We ran a model fitted to full electron-phonon transport (PBEsol, on bands fitted to HSE06's, with spin-orbit coupling) on tetragonal BeCdSn2P4 (space group I-4, no. 82) and found that its p-type PF_max (averaged over directions, model fitted to full electron-phonon matrix elements) is 23 μW/(cm K²).